Computed values

Task: estimate the r²SCAN result for CoGa4Al in I4/mcm.
Answer: quadrupole coupling size (Ga) 21.9 MHz, highest NQR line (Ga) 11.9 MHz, field gradient Vzz (Al) -4.99 ×10²¹ V/m², field gradient's asymmetry (Al) 0.00, quadrupole coupling size (Al) 17.7 MHz and highest NQR line (Al) 5.30 MHz

Q: What does r²SCAN give for Y$_{8}$Ag$_{2}$Zn intermetallic in C2/m?
A: The plasma frequency is 1.70 eV, the rms Fermi velocity is 2.09 ×10⁵ m/s, the resistivity times mean free path is 37.1 ×10⁻¹⁶ Ω m², the lowest plasma frequency is 1.60 eV, the highest plasma frequency is 1.83 eV and the resistivity times mean free path along best axis is 32.9 ×10⁻¹⁶ Ω m².